Simulation summary

IrCu2 [P-3m1, trigonal] by DFT-r2SCAN -> copper electric field gradient (V_zz) -1.78 ×10²¹ V/m², asymmetry parameter η of the Cu EFG tensor 0.00, magnitude of the Cu quadrupole coupling constant 9.47 MHz, highest NQR transition frequency for Cu 4.73 MHz
Pd14AgTe [Amm2, orthorhombic] by DFT-r2SCAN -> silver electric field gradient (V_zz) 6.25 ×10²¹ V/m², asymmetry parameter η of the Ag EFG tensor 0.17, tellurium electric field gradient (V_zz) 2.46 ×10²¹ V/m², asymmetry parameter η of the Te EFG tensor 0.23
Pd2PtZn8 [C2/m] by DFT-r2SCAN -> palladium electric field gradient (V_zz) -1.40 ×10²¹ V/m², magnitude of the Pd quadrupole coupling constant 22.3 MHz, highest NQR transition frequency for Pd 6.65 MHz
AcPtAl4Si2 [P4/mmm, tetragonal] by DFT-r2SCAN -> actinium electric field gradient (V_zz) 12.1 ×10²¹ V/m², asymmetry parameter η of the Ac EFG tensor 0.00, aluminum electric field gradient (V_zz) 3.09 ×10²¹ V/m², asymmetry parameter η of the Al EFG tensor 0.47, magnitude of the Al quadrupole coupling constant 10.9 MHz, highest NQR transition frequency for Al 3.16 MHz
CaPtAgAl5 [Imm2] by DFT-r2SCAN -> calcium electric field gradient (V_zz) 3.16 ×10²¹ V/m², asymmetry parameter η of the Ca EFG tensor 0.09, magnitude of the Ca quadrupole coupling constant 3.12 MHz, highest NQR transition frequency for Ca 0.668 MHz, silver electric field gradient (V_zz) 2.31 ×10²¹ V/m²
niobium(II) sulfide [P-6m2, hexagonal] by DFT-r2SCAN -> niobium electric field gradient (V_zz) 3.37 ×10²¹ V/m², asymmetry parameter η of the Nb EFG tensor 0.00, magnitude of the Nb quadrupole coupling constant 26.1 MHz, highest NQR transition frequency for Nb 4.35 MHz, sulfur electric field gradient (V_zz) 0.89 ×10²¹ V/m², asymmetry parameter η of the S EFG tensor 0.00
LaNiIn5 [P4/mmm, tetragonal] by DFT-r2SCAN -> lanthanum electric field gradient (V_zz) 2.25 ×10²¹ V/m², asymmetry parameter η of the La EFG tensor 0.00, magnitude of the La quadrupole coupling constant 11.2 MHz, highest NQR transition frequency for La 2.41 MHz, nickel electric field gradient (V_zz) -0.95 ×10²¹ V/m², asymmetry parameter η of the Ni EFG tensor 0.00
Y6RhBr10 [P-1, triclinic] by r²SCAN+rVV10 -> rhodium electric field gradient (V_zz) 20.4 ×10²¹ V/m², asymmetry parameter η of the Rh EFG tensor 0.09
RbAgCrTe3 [P2_1/m, monoclinic] by r²SCAN+rVV10 -> chromium electric field gradient (V_zz) 0.92 ×10²¹ V/m², asymmetry parameter η of the Cr EFG tensor 0.90, magnitude of the Cr quadrupole coupling constant 3.32 MHz, highest NQR transition frequency for Cr 1.88 MHz
Ca2MnAl2Si3O13 [P2_1/m, monoclinic] by r²SCAN+U -> manganese electric field gradient (V_zz) 7.75 ×10²¹ V/m², asymmetry parameter η of the Mn EFG tensor 0.49, magnitude of the Mn quadrupole coupling constant 61.8 MHz, highest NQR transition frequency for Mn 17.8 MHz
Nb2IrZn [Pmmm, orthorhombic] by DFT-r2SCAN -> niobium electric field gradient (V_zz) -4.15 ×10²¹ V/m², magnitude of the Nb quadrupole coupling constant 32.1 MHz, highest NQR transition frequency for Nb 5.33 MHz, zinc electric field gradient (V_zz) 3.78 ×10²¹ V/m², asymmetry parameter η of the Zn EFG tensor 0.52
SrMg2Sn2O7 [I4/mmm, tetragonal] by DFT-r2SCAN -> strontium electric field gradient (V_zz) -2.30 ×10²¹ V/m², asymmetry parameter η of the Sr EFG tensor 0.00, magnitude of the Sr quadrupole coupling constant 16.9 MHz, highest NQR transition frequency for Sr 2.82 MHz, magnesium electric field gradient (V_zz) 1.28 ×10²¹ V/m², asymmetry parameter η of the Mg EFG tensor 0.00